DFT results

Crystal, Space group, Method, Result
tetragonal LaNiRhGaP, P4/nmm, r2SCAN, unscreened Drude plasma frequency ħω_p 4.51 eV; smallest eigenvalue of the unscreened plasma frequency tensor 3.93 eV; ħω of the lowest plasmon 14.45 eV; −Re(ε)/Im(ε) at a wavelength of 633 nm 0.08; solar absorptance at zero transmittance 44 %; fraction of daylight transmitted by a 10-nm-thick film 29 %
cubic Au12Ge, Im-3, r2SCAN, unscreened Drude plasma frequency ħω_p 5.17 eV; −Re(ε)/Im(ε) at a wavelength of 633 nm 0.67; solar absorptance at zero transmittance 28 %; fraction of daylight transmitted by a 10-nm-thick film 28 %; interband ε2 averaged over 800–2500 nm 51
CaRuSi3, I4mm, r2SCAN, unscreened Drude plasma frequency ħω_p 4.56 eV; smallest eigenvalue of the unscreened plasma frequency tensor 4.00 eV; ħω of the lowest plasmon 17.25 eV; −Re(ε)/Im(ε) at a wavelength of 633 nm 0.52; solar absorptance at zero transmittance 37 %; fraction of daylight transmitted by a 10-nm-thick film 28 %
Ti2Ta2Nb3, C2/m, r2SCAN, unscreened Drude plasma frequency ħω_p 5.11 eV; smallest eigenvalue of the unscreened plasma frequency tensor 4.35 eV; ħω of the lowest plasmon 20.16 eV; −Re(ε)/Im(ε) at a wavelength of 633 nm 0.53; solar absorptance at zero transmittance 32 %; fraction of daylight transmitted by a 10-nm-thick film 30 %
ScV2Al20, Fd-3m, r2SCAN, unscreened Drude plasma frequency ħω_p 2.70 eV; ħω of the lowest plasmon 16.65 eV; −Re(ε)/Im(ε) at a wavelength of 633 nm 0.28; solar absorptance at zero transmittance 30 %; fraction of daylight transmitted by a 10-nm-thick film 14 %; interband ε2 averaged over 800–2500 nm 88
rhombohedral Sc4NiCu2Zn, R-3m, r2SCAN, unscreened Drude plasma frequency ħω_p 4.63 eV; smallest eigenvalue of the unscreened plasma frequency tensor 4.41 eV; ħω of the lowest plasmon 13.32 eV; −Re(ε)/Im(ε) at a wavelength of 633 nm 0.06; solar absorptance at zero transmittance 42 %; fraction of daylight transmitted by a 10-nm-thick film 43 %
SrPd2GeSi, I4mm, r2SCAN, unscreened Drude plasma frequency ħω_p 5.36 eV; smallest eigenvalue of the unscreened plasma frequency tensor 5.24 eV; ħω of the lowest plasmon 14.10 eV; −Re(ε)/Im(ε) at a wavelength of 633 nm 0.66; solar absorptance at zero transmittance 38 %; fraction of daylight transmitted by a 10-nm-thick film 51 %
monoclinic ZnGa4Al, C2/c, r2SCAN, unscreened Drude plasma frequency ħω_p 7.89 eV; smallest eigenvalue of the unscreened plasma frequency tensor 6.89 eV; ħω of the lowest plasmon 13.83 eV; −Re(ε)/Im(ε) at a wavelength of 633 nm 1.7; solar absorptance at zero transmittance 12 %; fraction of daylight transmitted by a 10-nm-thick film 9 %